DFT results

Crystal	Space group	Case	Method	Remark	Result
AgAuIn	P4/nmm, no. 129	-	r²SCAN	-	hyperbolic bandwidth 0.00 eV; average imaginary part of the interband relative permittivity (800–2500 nm) 33
Sc2Y2GaSb5	R-3m, no. 166	-	PET-OMAD-S (machine-learned potential)	-	G_H 22.50 GPa; aggregate Young's modulus Y (VRH) 60.32 GPa; C11 87.78 GPa; C12 46.14 GPa; C13 52.94 GPa; C33 88.67 GPa
W2RuB2	Immm, no. 71	-	r²SCAN	-	CIE L* 82; CIELAB red-green coordinate a* -1; b* coordinate in CIELAB colour space 2; CIELAB chroma C* 2
In3Ga3Al2N8	R3m	-	r²SCAN	-	frequency of the lowest Γ-point optical mode (negative values denote imaginary frequencies) 45.23 1/cm; lattice thermal conductivity at 300 K, averaged over x, y and z 53.01 W m-1 K-1; lattice thermal conductivity perpendicular to the c axis at 300 K 66.57 W m-1 K-1; c-axis lattice thermal conductivity at 300 K 25.90 W m-1 K-1; direction-averaged lattice contribution to the thermal conductivity at 300 K with every element isotopically pure 55.21 W m-1 K-1
nickel digermanide	Cmce, no. 64	-	r²SCAN	-	v_F,rms 0.67 ×10⁶ m/s; logarithmic average phonon frequency ω_log 16 meV; ħω̄_2 18 meV; EPC constant λ × second moment of the phonon energy ⟨ω²⟩ 130 meV²; λ-weighted median phonon energy 16 meV; phonon cutoff energy 32 meV
SrAgSn	P-6m2, no. 187	-	r²SCAN	-	minimum Ag–Sn interatomic distance 2.84 Å; minimum Sr–Ag interatomic distance 3.46 Å
C7H13Br3OTe	P-1, no. 2	-	r²SCAN+rVV10	-	average net Bader charge per C atom -0.02 e; average net Bader charge per H atom 0.08 e; average net Bader charge per O atom -1.16 e; average net Bader charge per Te atom 1.34 e; average net Bader charge per Br atom -0.35 e
AgIn2Sb	Cm	-	PET-OMAD-S (machine-learned potential)	-	frequency of the lowest Γ-point optical mode (negative values denote imaginary frequencies) 21.92 1/cm
CaCO3(10-14)/Si2N2O(110) junction	-	-	r²SCAN+rVV10 with HSE06 band edges	-	valence band offset (CaCO3 relative to Si2N2O) -1.53 eV; conduction band offset (CaCO3 relative to Si2N2O) -1.05 eV
Zn2FeTa2O8	C2/c, no. 15	-	r²SCAN+U	-	maximum integrated spin magnetization within an atomic sphere 3.44 Bohr magnetons
Ir4InSb12	Im-3, no. 204	-	r²SCAN	-	absorption cross section per unit volume of a small sphere in water from 400 to 700 nm 6.0 μm²/μm³; absorption cross section per unit volume of a small sphere in water from 700 to 1350 nm 1.7 μm²/μm³
CuAu-ordered InGaP2	P-4m2	P on In's site	r²SCAN with HSE06 band edges	-	(+/2+) defect level above the top of the valence band 0.91 eV; (+/2+) defect level below the bottom of the conduction band 0.84 eV; (0/+) defect level above the top of the valence band 1.09 eV; (0/+) defect level below the bottom of the conduction band 0.67 eV; (−/0) defect level above the top of the valence band 1.59 eV; (−/0) defect level below the bottom of the conduction band 0.16 eV
La6OsCl10	P-1, no. 2	osmium-189 Mössbauer spectra	r²SCAN+rVV10	-	osmium isomer shift δ_IS (rel. to Ir-189 source) -3.04 mm/s
YMnRuC2	I-4m2, no. 119	-	r²SCAN	-	V_zz at the Ru nucleus 5.20 ×10²¹ V/m²; asymmetry parameter η of the Ru EFG tensor 0.00; magnitude of the Ru quadrupole coupling constant 57.8 MHz; highest Ru NQR frequency 17.3 MHz; V_zz at the C nucleus 0.62 ×10²¹ V/m²; asymmetry parameter η of the C EFG tensor 0.67
TiRhCuIn	F-43m, no. 216	-	r²SCAN	metallic, and in good metals electrons carry most of the heat	B/G 4.23; speed of sound (longitudinal) 4.89 km/s; transverse acoustic velocity 2.07 km/s; Debye sound velocity v_D 2.34 km/s; Debye temp. 281 K; κ_min 0.81 W m-1 K-1
LaNiSiN(100)	P4/nmm, no. 129	3.8 Å thick film	r²SCAN	-	surface energy σ 1.41 J m-2
Hf2SiB	I41md	(112) surface	r²SCAN	-	surface energy σ 2.09 J m-2
interface of InGaN (37.5% In) with InGaN (18.75% In) (substrate: In0.375Ga0.625N(10−10))	-	-	HSE06+SOC	this method failed a lab check: barrier for holes	valence band offset (In0.375Ga0.625N relative to In0.1875Ga0.8125N) 0.00785 eV
Y2AgAl3	Cm, no. 8	-	r²SCAN	metallic, and in good metals electrons carry most of the heat	B/G 1.53; speed of sound (longitudinal) 5.63 km/s; transverse acoustic velocity 3.32 km/s; Debye sound velocity v_D 3.68 km/s; Debye temp. 395 K; κ_min 0.89 W m-1 K-1
TiTaWMo	Pm, no. 6	-	GGA-PBEsol	-	frequency of the lowest Γ-point optical mode (negative values denote imaginary frequencies) 125.9 1/cm; electron-phonon coupling constant λ 0.573; electron mean free path at 300 K 4.779 nm
Y3SiS2(011)	Immm, no. 71	S termination above Y and S	r²SCAN	-	work function Φ 3.96 eV
MgAg2SiS4	I-42m, no. 121	-	r²SCAN+D3(BJ)	-	V/N 21.3 Å³/atom
ZnMnSi2O6	C2/c, no. 15	-	HSE	the magnetic order is undecided	highest magnetic moment on any atom 4.22 Bohr magnetons; magnetic polarization J 0.00 T; energy change from FM to the most stable non-FM ordering -1 meV per magnetic atom
Sc4Ru7Si6	Im-3m, no. 229	-	r²SCAN	-	CIE L* 77; CIELAB red-green coordinate a* 0.00; b* coordinate in CIELAB colour space -2; CIELAB chroma C* 2
TiCuSi	P-62m, no. 189	-	r²SCAN	-	11 component of the elastic stiffness tensor in Voigt notation 278 GPa; 12 component of the elastic stiffness tensor in Voigt notation 80.0 GPa; 13 component of the elastic stiffness tensor in Voigt notation 105 GPa; 33 component of the elastic stiffness tensor in Voigt notation 228 GPa; 44 component of the elastic stiffness tensor in Voigt notation 124 GPa
trirubidium arsenate	Pnma, no. 62	-	r²SCAN	-	44 component of the elastic stiffness tensor in Voigt notation 18.6 GPa; 55 component of the elastic stiffness tensor in Voigt notation 16.0 GPa; 66 component of the elastic stiffness tensor in Voigt notation 19.9 GPa
AsSBr	P21/m, no. 11	atomically thin sheet, 3-layer slab	r²SCAN+D3(BJ)-ATM	-	energy of cleavage 0.20 J m-2
FeCoB2	Imm2, no. 44	-	LDA	-	V/N 8.1 Å³/atom
Ga2Al4O9	C2/m	-	HSE	-	computed min. direct gap 5.65 eV; computed band gap in the presence of spin-orbit coupling 5.55 eV; ρ_calc 4.48 g/cc; energy relative to competing phases 9 meV atom⁻¹
V4C3	Cmmm	-	r²SCAN	-	total magnetic moment per atom 0.00 μ_B/atom
ZrTi3C4	Pm-3m	-	GGA-PBEsol	-	V/N 10.7 Å³/atom
cesium trichlorovanadate(II)	P63/mmc, no. 194	-	r²SCAN+U+rVV10	-	B/G 1.92; speed of sound (longitudinal) 3.19 km/s; transverse acoustic velocity 1.77 km/s; Debye sound velocity v_D 1.97 km/s; Debye temp. 196 K; κ_min 0.42 W m-1 K-1